| crystal | space group | theory | remark | total magnetic moment per formula unit [μB] |
|---|---|---|---|---|
| O4TcTi | I41md | HSE | - | 0.00 |
| AlNi5 | P4/mmm | r²SCAN | another spin order may be lower | 1.92 |
| YCo6Sn6 | P6/mmm | r²SCAN | - | 0.00 |
| Ba2MgO3 | Immm | r²SCAN | - | 0.00 |
| TiSi2O5 | P1 | r2SCAN+U | - | 0.4 |
| GaNi3 | Fm-3m | r²SCAN | - | 0.00 |
| AgAl2CoCu | Cmcm | OFR2 | another spin order may be lower | 1.68 |
| Ni7Ta3 | P-1 | r2SCAN+rVV10 | - | 0.00 |
| Tl2Ti2O5 | Pbam | r²SCAN | - | 0.00 |
| Li14MnCuO9 | P3 | HSE12s | another spin order may be lower | 6.0 |
| TiInO3 | R3c | LAK | another spin order may be lower | 0.83 |
| PVO4 | I-4 | GGA-PBE | - | 2.00 |
| Pd3Pt3Cu2Zn4 | P4/mmm | r²SCAN | - | 0.00 |
| C6H8O2N3Cl | P21/c | r2SCAN+D4 | - | 0.00 |
| cubic iron(II,III) oxide | - | HSE | - | 4.00 |
| Co4NiPt4 | C2/m | r²SCAN | - | 10.14 |
| B4La2Rh3Ru2 | Fmmm | r²SCAN | - | 0.00 |
| Rh5PtNi4 | P3m1 | HSE | doubtful: the cells may be in different spin or electronic states, so their differences needn't come from the stated change; another spin order may be lower | 7.93 |
| Cd2F6Ni2O | Fd-3m | PBE+U | - | 0.00 |
| As4Ba3CuLa | P2/c | r²SCAN | - | 0.00 |
| AlCuFN | I-42d | r²SCAN | - | 0.00 |
| AlCu2Sc | Fm-3m | r²SCAN | - | 0.00 |
| Al2C2Sm | P-3m1 | r²SCAN | 4f moments left out | 0.00 |
| CdF6GaLi | P-31c | GGA-PBE | - | 0.00 |
| O7RuY3 | C2221 | r²SCAN | - | 0.00 |
| Pd25Te8Ti5 | I4/m | GGA-PBEsol | - | 0.00 |
| SrIrN | P4/mmm | r2SCAN+rVV10 | - | 0.00 |
| GePtSe | Pca21 | r²SCAN | - | 0.00 |
| Ta2Te | P4/nmm | r²SCAN | - | 0.00 |
| AgGeInS2Se2 | C2 | r²SCAN | - | 0.00 |
| Ti3VCrN5 | R3m | TM | another spin order may be lower | 2.10 |
| Cu2Pt3 | P3m1 | r²SCAN | - | 0.00 |